r²SCAN+rVV10 predicts that Ba4NTe2 (space group I4/mmm) has a DOS at the Fermi level (SOC included) of 0.50 per eV per atom. r²SCAN predicts that HfPd14In (space group P4/mmm) has a DOS at the Fermi level (SOC included) of 0.83 per eV per atom.